Computed values

GFN1-xTB (tight binding) gives Ga4SbAs3 [R3m] a unit cell volume (hexagonal axes) of 607.4 Å³ and a number of formula units Z of 3. PBEsol predicts that Mg2HgSeTe2 [I-4m2] has a unit cell volume of 374.1 Å³ and a number of atoms in the cell of 12. LAK gives Ca3 Ga3 O14 Si2 Ta1 [P321] a volume of the unit cell of 288.7 Å³, a number of formula units Z of 1 and a volume per atom of 12.55 Å³. PBEsol gives B5 C1 Ga6 Nb12 [P-31m] a volume of the unit cell (24 atoms) of 352.6 Å³. r2SCAN+rVV10 predicts that I3 O13 Tl1 V2 [Ima2] has a cell volume of 1112 Å³, a number of formula units Z of 4 and a volume per atom of 14.63 Å³. r2SCAN gives Ag4 Ba3 Mg2 Zn2 [P-3m1] a volume of the conventional unit cell of 322.6 Å³ and a number of atoms in the cell of 11. PBEsol gives Cu2 Mg1 S1 Sn1 Te3 [Cm] a conventional cell volume (16 atoms) of 428.6 Å³. LDA predicts that HfZrNi2Au2Al2 [P3m1] has a conventional cell volume (8 atoms) of 125.5 Å³ and a volume per atom of 15.69 Å³. SevenNet-0 (machine-learned potential) predicts that Ag2MnGaSe4 [Fmm2] has a conventional cell volume (32 atoms) of 825.0 Å³ and a volume per atom of 25.78 Å³. PET-OMat-S+D3(BJ) (machine-learned potential) predicts that Sc3GaAl2N6 [Amm2] has a unit cell volume (Z = 2) of 283.2 Å³ and a volume per atom of 11.80 Å³. r2SCAN+rVV10 gives Li2MgSnSe4 [Pmn21] a conventional cell volume of 405.9 Å³ and a number of formula units Z of 2. SevenNet-l3i5 (machine-learned potential) predicts that FeIr4 [R-3m] has a cell volume (hexagonal axes) of 207.4 Å³, a number of atoms in the cell of 15 and a volume per atom of 13.83 Å³. r2SCAN predicts that Mg2Zn [Fm-3m] has a cell volume V of 263.9 Å³, a number of formula units Z of 4 and a volume per atom of 21.99 Å³. r2SCAN gives C2 Ir1 W3 [P-6m2] a unit-cell volume of 71.94 Å³ and a number of formula units Z of 1. PBE gives Cs1 La1 Te4 [P4/nbm] a volume of the conventional unit cell (Z = 2) of 484.8 Å³. PBEsol predicts that N2 Ru1 W1 [P6₃/mmc] has a volume of the unit cell of 79.04 Å³, a number of formula units Z of 2 and a volume per atom of 9.880 Å³. PBEsol predicts that Mg3 P2 [C2/m] has a volume of the unit cell (30 atoms) of 592.5 Å³. r2SCAN+rVV10 predicts that CdI2-type ZrTe₂ has a cell volume (3 atoms) of 92.73 Å³. PBEsol gives Hg4 Se5 Zn1 [I-4] a volume of the unit cell of 547.4 Å³, a number of atoms in the cell of 20 and a volume per atom of 27.37 Å³. r2SCAN predicts that In1 N5 Zr3 [C2/m] has a cell volume V of 1941 Å³, a number of formula units Z of 16 and a volume per atom of 13.48 Å³. LDA predicts that As3 B2 In1 [P-3m1] has a unit cell volume (12 atoms) of 200.9 Å³. PET-OMat-S (machine-learned potential) predicts that Cd1 Pb1 S1 Se1 [Pmm2] has a volume of the conventional unit cell of 111.0 Å³, a number of atoms in the cell of 4 and a volume per atom of 27.74 Å³. HSEsol gives Au2 Mg1 Sc1 [Fm-3m] a cell volume (16 atoms) of 288.1 Å³. PBEsol gives Au2 Ba2 Pt1 [Cmcm] a unit cell volume of 566.6 Å³ and a number of formula units Z of 4. HSEsol gives In1 Te1 [I4/mcm] a volume of the conventional unit cell (16 atoms) of 499.2 Å³. r2SCAN predicts that V5B12 [C2/m] has a unit cell volume (34 atoms) of 260.1 Å³. r2SCAN predicts that As1 B1 Ca1 F10 [Pnma] has a unit cell volume of 644.8 Å³ and a number of atoms in the cell of 52. HSEsol gives CdZnSn2O6 [P-1] a cell volume V (20 atoms) of 245.2 Å³. PBE predicts that vacancy-ordered double perovskite Cs₂PbCl₆ has a volume of the conventional unit cell of 1265 Å³ and a number of atoms in the cell of 36. r2SCAN predicts that Fe1 Mn2 O6 Ta1 [R3] has a unit-cell volume (hexagonal axes) of 332.7 Å³ and a number of atoms in the cell of 30. PBEsol gives La2 O6 Pb1 Sn1 [R-3] a unit cell volume (hexagonal axes, 30 atoms) of 476.4 Å³. PBEsol predicts that TiS [P63/mmc] has a cell volume V (Z = 2) of 57.05 Å³.